r²SCAN predicts that NaLi2VS4 in I-42m has a V/N of 22 A^3/atom.